Calculated properties

Ba-Pd-In-Bi compound Ba2Pd6InBi [C2/m, No. 12] / DFT-r2SCAN / electric field gradient (EFG) V_zz at barium nuclei 1.93 ×10²¹ V/m² / quadrupole asymmetry parameter for barium 0.10 / Ba quadrupolar coupling constant C_Q (absolute value) 11.0 MHz / highest nuclear quadrupole resonance frequency of barium 5.51 MHz / electric field gradient (EFG) V_zz at indium nuclei -25.7 ×10²¹ V/m² / quadrupole asymmetry parameter for indium 0.09
hafnium germanide (Hf3Ge) [I-4, No. 82] / DFT-r2SCAN / Fermi-level DOS projected onto Hf 5d orbitals (per eV per Hf atom) 0.89 / Fermi-level DOS projected onto Ge 4s orbitals (per eV per Ge atom) 0.018 / Fermi-level DOS projected onto Ge 4p orbitals (per eV per Ge atom) 0.15
VO2(M2) [C2/m, No. 12] / r²SCAN+U / m_h* along b 1.7 m₀ / hole effective mass at 42 degrees from the crystallographic c direction 3.3 m₀ / valence-band hole effective mass at an angle of 42° to the reciprocal axis a* 9.8 m₀
La2Ti2O7 [P21], on the r2SCAN structure / r²SCAN0 / calculated bandgap energy 5.55 eV [measured: band gap 3.8 eV (monoclinic perovskite)]
strontium nickel phosphide (SrNi5P2) [Immm, No. 71] / DFT-r2SCAN / shear modulus μ 62 GPa / elastic modulus (E) 159 GPa
KPr(SO4)2 [P-1], at 300 K / DFT-r2SCAN / lattice thermal conductivity (k_L) 1.2 W/(m·K) / k_L (no isotope scattering) 1.2 W/(m·K) / phonon thermal conductivity for a grain size of 100 nm 1.1 W/(m·K) / lattice component of thermal diffusivity 0.58 mm²/s / volumetric specific heat at constant volume 2.07 MJ/(m³ K) / heat-capacity-weighted anharmonic linewidth (% of frequency) 3.6
CaSb2O4 [C2/m], holes / HSE06 with spin–orbit coupling / Seebeck coefficient at 900 K and a carrier concentration of 1e+18 cm⁻³ 698 μV/K / Seebeck coefficient at 900 K and a carrier concentration of 1e+19 cm⁻³ 500 μV/K / Seebeck coefficient at 900 K and a carrier concentration of 1e+20 cm⁻³ 305 μV/K / Seebeck coefficient at 900 K and a carrier concentration of 1e+21 cm⁻³ 135 μV/K
barium strontium ruthenium oxide (Ba2SrRuO6) [I4/m, No. 87], calculated at 300 K / DFT-r2SCAN / force from third-order IFCs as % of that from second-order IFCs at classical thermal displacements 17 / four-phonon share of heat-carrying phonon scattering in per cent 24 / percentage contribution of tunneling to thermal conductivity 26
calcium silver sulfide (CaAg2S2) [P-3m1, No. 164] / DFT-PBEsol (remark: doubtful) / average ε_∞ 7.982 / isotropically averaged refractive index n(λ → ∞) 2.825
Ag-Ir-Ga compound Ag2IrGa [Amm2, No. 38] / DFT-r2SCAN / volume per atom 16.1 Å^3/atom
interface between Ti and amorphous ZrO2 / r²SCAN with HSE06 band edges (remark: a learned potential made the glass; doubtful) / φ_Bp 4.173 eV
Cu2Se [C2/m] / r²SCAN+rVV10 / unscreened Drude plasma frequency ħω_p 1.84 eV / minimum Drude plasma frequency over polarization directions 1.16 eV / lowest plasmon frequency 16.95 eV / absorptance averaged over the solar spectrum in the opaque limit 61 % / visible light transmission (VLT) through a 10 nm film 33 % / energy width ΔE of the hyperbolic window 0.11 eV
Y-Ru-Bi compound Y7Ru2Bi2 [Imm2, No. 44] / DFT-r2SCAN / Bi 6p orbital occupancy per atom 3.8 / centre of gravity of the occupied Bi 6p states with respect to the Fermi energy -2.45 eV
BaMo0.65W0.35O4 [I41/a], random alloy / DFT-r2SCAN / volume per atom 16.8 Å^3/atom
C16H11CdIN2O [P-1] / r²SCAN+rVV10 / ⟨q_Bader⟩(N) -1.34 e / ⟨q_Bader⟩(H) 0.07 e / ⟨q_Bader⟩(Cd) 1.17 e / ⟨q_Bader⟩(C) 0.16 e / ⟨q_Bader⟩(O) -1.25 e / ⟨q_Bader⟩(I) -0.55 e
Y3SbO3 [C2/m, No. 12], calculated at 300 K / DFT-r2SCAN / Λ_median of heat-carrying phonons 20 nm / v_median of heat-carrying phonons 2.7 km/s / median lifetime of heat-carrying phonons 7.4 ps
TiTa3Fe4 [P4/mmm] / DFT-r2SCAN / maximum ρλ over the transport axes 18.1 ×10⁻¹⁶ Ω m² / spin polarization P of the electric current 49 %
danburite (CaSi2B2O8), F_i defect / r²SCAN, against HSE06's band edges / donor transition level below the conduction band minimum 7.01 eV / acceptor energy level E_A measured from the top of the valence band 1.68 eV / distance of the deepest charge transition level from the closer band edge 1.68 eV
BeCd3Se2Te2 [Pmm2, No. 25], constrained to the BeHg3Se2Te2 lattice / AM05 / energy at which optical absorption first reaches 10 per micrometre 2.135 eV / reflectivity at 589 nm 28.76 % / optical constant n at 589 nm 3.246 / Im(ñ) at 589 nm 0.445 / optical constant n at 193 nm 1.597 / Im(ñ) at 193 nm 2.120
PdPS [Pbcn, No. 60], electrons in the conduction band / r²SCAN with spin–orbit coupling (remark: The undoped crystal's own electrons and holes change the coefficient by 10 μV/K or more up to 10¹⁸ per cm³ at 900 K, and the second set's often at heavier doping and lower temperature too. Those values hang on the gap, and on giving electrons and holes the same relaxation time. r2SCAN usually makes a gap too narrow. HSE06 gives these bands a gap of 1.80 eV) / Seebeck coefficient at 600 K and a carrier concentration of 1e+18 cm⁻³ -676 μV/K / Seebeck coefficient at 600 K and a carrier concentration of 1e+19 cm⁻³ -478 μV/K / Seebeck coefficient at 600 K and a carrier concentration of 1e+20 cm⁻³ -282 μV/K / Seebeck coefficient at 600 K and a carrier concentration of 1e+21 cm⁻³ -102 μV/K
tin niobium oxide (SnNb2O6) [C2/c, No. 15], electrons in the conduction band / r²SCAN with spin–orbit coupling / (PF/τ)_max (300 K) 15 ×10¹⁰ W/(m K² s) / (PF/τ)_max (600 K) 20 ×10¹⁰ W/(m K² s)
Mg2STe [P3m1, No. 156], P = 4 GPa / DFT-r2SCAN / lowest zone-center optical phonon frequency (negative if imaginary) 59.54 cm^-1 / κ_l,avg (300 K) 9.215 W/(m·K) / in-plane (⊥ c) lattice thermal conductivity at room temperature 9.898 W/(m·K) / lattice thermal conductivity parallel to c (300 K) 7.850 W/(m·K) / isotropic average of the lattice thermal conductivity tensor at room temperature in the absence of isotopic disorder 9.482 W/(m·K)
Cs3MnI5 [I4/mcm] / r²SCAN+U+rVV10 / K_0 12 GPa
Rb2SnI6 [Fm-3m] / DFT-r2SCAN / shear modulus μ 5 GPa / elastic modulus (E) 14 GPa
78.8ZnO·15.2In2O3·6.1Ga2O3 glass / r²SCAN+rVV10 (remark: a learned potential made the glass; this method failed its lab check; its conductivities tend to be low) / Allen-Feldman thermal conductivity at room temperature 0.773 W/(m·K) / thermal diffusivity at room temperature 0.291 mm²/s
amorphous Hf0.6Nd0.4O1.1N0.47/4H-SiC stack / DFT-r2SCAN (remark: a learned potential made the glass) / gate dielectric density 8.15 g/cm^3 / optical permittivity of the dielectric 4.83
Tb5Rh4Ge10 [P4/mbm] / DFT-r2SCAN / Ge 4p orbital occupancy per atom 2.7 / centre of gravity of the occupied Ge 4p states with respect to the Fermi energy -3.12 eV
Ga(010) on an YF3(010) (β-YF3 structure) substrate / r²SCAN+rVV10 (remark: this method failed a lab check: a work of adhesion's change between two substrates) / separation work 0.23 J m-2 / effective work of adhesion min(W_sep, 2γ_metal) 0.23 J m-2
Ca2MgZn16 [R3m] / DFT-r2SCAN / K_0 76 GPa
Co-Ni-Rh compound Co4Ni2Rh3 [C2/m, No. 12] / DFT-r2SCAN / maximum ρλ over the transport axes 9.61 ×10⁻¹⁶ Ω m² / spin polarization P of the electric current 39 %
indium β-alumina (InAl11O17) / DFT-r2SCAN / frequency of the most intense Raman mode 256 cm^-1 / area % of the strongest Raman peak 13 / Raman scattering efficiency of the most intense mode 5.8 ×10⁻⁹ per cm per sr / Raman efficiency (total) 45 ×10⁻⁹ per cm per sr / average electronic contribution to the dielectric constant 3.07
delafossite CuInO2, vanadium-for-Cu substitution, growth conditions most conducive to defect formation / r²SCAN with HSE06 band edges (remark: further charges may be stable) / E_form at the VBM (q = +3) 3.95 eV / E_form at the VBM (q = +2) 3.09 eV / E_form at the VBM (q = +1) 3.61 eV